DFT results

With r2SCAN with HSE06 band edges, we obtain for the H interstitial (H_i) in paralstonite BaCa(CO3)2 a (+/-) CTL above the VBM of 3.43 eV and a (+/-) CTL below the CBM of 2.67 eV.